crystal & symmetry & case & method & remark & result \\
\hline
2H-WTe2 & - & - & GW (G₀W₀@PBEsol) & - & calculated lowest direct bandgap 1.275 eV \\
FeTi3Nb2O12 & Pmna & - & r2SCAN+U & - & formation energy per atom -2.98 eV/atom \\
ordered Mg0.5Hg0.25Zn0.25Se0.25Te0.75 & Cm, No. 8 & - & DFT-r2SCAN & - & Mg–neighbour distance averaged over the 4 closest atoms 2.740 Å; Hg–neighbour distance averaged over the 4 closest atoms 2.800 Å \\
laitakarite (Bi4Se3) & - & at 300 K & r2SCAN+rVV10 & - & ω at 50% κph accumulation 30 cm-1; ω at 90% κph accumulation 71 cm-1 \\
Mg6RhBi2 & P-62m, No. 189 & - & DFT-r2SCAN & - & Vzz at the Rh nucleus 2.53 ×10²¹ V/m²; asymmetry parameter η of the Rh EFG tensor 0.00; Vzz at the Bi nucleus -1.50 ×10²¹ V/m²; asymmetry parameter η of the Bi EFG tensor 0.00; size of the Bi NMR quadrupolar coupling CQ 15.3 MHz; Bi NQR frequency ν_NQR (highest line) 2.55 MHz \\
Sr8PdPt2 & C2/m, No. 12 & - & DFT-r2SCAN & - & Bader volume averaged over Sr sites 32.9 Å³; Bader volume averaged over Pd sites 59.6 Å³; Bader volume averaged over Pt sites 58.4 Å³ \\
CuSiAsS & R3m, No. 160 & - & PET-OMAD-S (machine-learned potential) & without LO-TO splitting & top zone-centre optical mode 546 cm-1 \\
Ti2AlN MAX phase(10-11) slab & - & top layer Al, then Ti & DFT-r2SCAN & - & workfunction 3.93 eV \\
RbYS2 & R-3m, No. 166 & Rb-on-Y antisite defect (Rb(Y)), in the growth that favours it most & r2SCAN+rVV10 with HSE06 band edges & further charges may be stable & defect formation energy of the -1 charge state for EF at the valence band edge 3.59 eV; defect formation energy of the -2 charge state for EF at the valence band edge 4.67 eV \\
CeCl3·7H2O & P-1 & - & r2SCAN+rVV10 & - & O–H nearest-neighbor distance 0.97 Å; H–Cl nearest-neighbor distance 2.04 Å; Ce–O nearest-neighbor distance 2.50 Å \\
Ba2AuGa & R3m, No. 160 & - & r2SCAN+rVV10 & - & reflectance at a wavelength of 450 nm 48 %; reflectance at a wavelength of 550 nm 56 %; reflectance at a wavelength of 633 nm 60 %; reflectance at a wavelength of 650 nm 60 % \\
SrZn3Sn2 & C2/m, No. 12 & - & DFT-r2SCAN & - & ε2^inter(0.5 eV) 32; ε2^inter(0.75 eV) 34; ε2^inter(1 eV) 29; ε2^inter(1.25 eV) 31; ε2^inter(1.5 eV) 33; ε2^inter(2 eV) 32 \\
TcAlC2(10-12) slab & P6_3/mmc, No. 194 & - & DFT-r2SCAN & - & specific surface energy 2.79 J m-2 \\
Tl2U3Te6 & C2/m, No. 12 & - & r2SCAN+rVV10 & - & magnitude of ms(U) with SOC 2.42 μB \\
MnCo3Pt12 & P4/mmm, No. 123 & - & DFT-r2SCAN & - & average partial charge on manganese by Bader partitioning 1.13 e; average partial charge on cobalt by Bader partitioning 0.79 e; average partial charge on platinum by Bader partitioning -0.29 e \\
CoTe2I & P-1, No. 2 & - & r2SCAN+rVV10 & - & ratio of absorption cross-section to particle volume for a small sphere suspended in water at wavelengths of 400 to 700 nm 18 μm²/μm³; ratio of absorption cross-section to particle volume for a small sphere suspended in water at wavelengths of 700 to 1350 nm 5.8 μm²/μm³ \\
c-BN (001)–ScNi5 interface & - & - & DFT-r2SCAN & - & interfacial energy γ 3.44 J m-2 \\
P63/mmc Ti2InN(0001) on R-3m KLuS2(0001) & - & - & r2SCAN+rVV10 with HSE06 band edges & this method failed a lab check: a barrier's change between two metals on one substrate & n-type barrier height 3.04 eV; p-type barrier height 0.241 eV \\
Cs2Sn2Se3(210) slab & P2_13, No. 198 & - & r2SCAN+rVV10 & - & specific surface energy 0.23 J m-2 \\
Fr2KYI6 & Fm-3m, No. 225 & - & DFT-HSE06 & - & calculated lowest direct bandgap 4.339 eV \\
Sr2LaGaO5 & Fmmm, No. 69 & - & DFT-r2SCAN & - & energy above hull (E_hull) 4 meV per atom; atomisation energy per atom 5.71 eV/atom; density 5.84 g/cm3 \\
BaSrAs2 & P-62m & - & r2SCAN and r2SCAN+rVV10 & - & high-frequency dielectric constant ε∞ 7.56; ionic dielectric constant ε_ion 4.93; n 2.75; birefringence δ 0.658; sub-bandgap reflectance 0.218; αe 21.8 Å³ per formula unit \\
MgPSeS2 & C2/m, No. 12 & O replacing S (O(S)), in the growth that favours it most & r2SCAN+rVV10 with HSE06 band edges & further charges may be stable & defect formation energy of the 0 charge state for EF at the valence band edge 0.78 eV \\
TaMoRuIr5 & Pmm2, No. 25 & - & DFT-r2SCAN & - & atomic volume 14.6 Å3/atom \\
Ta2MoO6 & P4_2/mnm, No. 136 & - & r2SCAN+U shifted to the HSE06 gap & - & calculated onset energy in excess of the band gap Eg 0.45 eV; optical absorption edge at 10 μm⁻¹ (direct transitions only) 1.87 eV; ideal solar cell efficiency for a 0.5 μm thick absorber with direct absorption only 20.7 % \\
GdNiAl(10-10) slab & P-62m, No. 189 & 5.9 Å film & DFT-PBEsol & - & DOS within ~0.2 eV of EF 0.890 states/eV per atom; spin polarization near EF -0.10 %; maximum site-projected spin moment 6.989 μB \\
Y6Pt2Te3S & C2/m & - & r2SCAN+rVV10 & - & compression modulus 71 GPa \\
ordered TiSi0.5Ge0.5 & Pmmm, No. 47 & - & DFT-PBEsol & without LO-TO splitting & top zone-centre optical mode 368 cm-1 \\
Cd4Hg3S6Se & R3m, No. 160 & - & DFT-HSE06 & - & calculated lowest direct bandgap 0.650 eV; directional harmonic mean hole mass ⟨1/mh*⟩⁻¹ 0.276 m_e \\
La3BiO4Se3 & Amm2, No. 38 & - & DFT-r2SCAN & signs depend on the cell's orientation & linear electrooptic coefficient r42 (ionic term) -24.3 pm/V; linear electrooptic coefficient r13 (ionic term) -8.90 pm/V; linear electrooptic coefficient r51 (ionic term) -3.28 pm/V; linear electrooptic coefficient r23 (ionic term) -2.83 pm/V; linear electrooptic coefficient r33 (ionic term) -2.50 pm/V \\
CsKZrF6 & P312, No. 149 & - & DFT-r2SCAN & without LO-TO splitting & top zone-centre optical mode 566 cm-1 \\
Hf2S & P63/mmc & - & HSE12 & without LO-TO splitting & top zone-centre optical mode 330 cm-1 \\